Computed values

HfPS (Immm) by r²SCAN+rVV10 -> density 7.64 g cm⁻³, energy relative to competing phases -35 meV atom⁻¹, cohesive energy per atom 5.90 eV atom⁻¹, N(E_F) 0.14 per eV per atom
mercury zinc selenide HgZn3Se4 (Pmn2_1) by r2SCAN -> density 6.10 g cm⁻³, energy relative to competing phases 12 meV atom⁻¹, cohesive energy per atom 2.56 eV atom⁻¹
amorphous germanium-silicon-tellurium (36 at.% Ge, 31 at.% Si and 33 at.% Te) by r²SCAN+rVV10 (remark: a learned potential made the glass) -> density 4.691 g cm⁻³, E-modulus 46.421 GPa, average coordination number Z 3.353, bond length averaged over all bonds 2.517 Å, formation energy per atom 0.115 eV atom⁻¹
Ta3Mo4 (I4mm) by r2SCAN -> density 13.27 g cm⁻³, nearest-neighbor distance averaged over all atoms 2.759 Å, a 3.204 Å, cell length c 22.59 Å, d_min(Mo–any atom) 2.737 Å
CsSc3Ir2Sn (I4/mmm) by r2SCAN -> density 5.98 g cm⁻³, energy relative to competing phases 105 meV atom⁻¹, cohesive energy per atom 5.08 eV atom⁻¹, N(E_F) 0.37 per eV per atom
amorphous Al56Si30P14 oxide by r²SCAN+rVV10 (remark: a learned potential made the glass; the cells have voids) -> density 2.62 g cm⁻³
iron nickel phosphide Fe6NiP4 (P-6m2) by r2SCAN -> density 6.86 g cm⁻³
yttrium hafnium oxide Y2HfO5 (Cmcm) by r2SCAN -> density 5.84 g cm⁻³, energy relative to competing phases 50 meV atom⁻¹, cohesive energy per atom 7.43 eV atom⁻¹